DFT results

Q: What does hybrid DFT (HSE06) give for MgFe2O2(BO3) in Pbam, no. 55?
A: The theoretical energy band gap is 1.72 eV.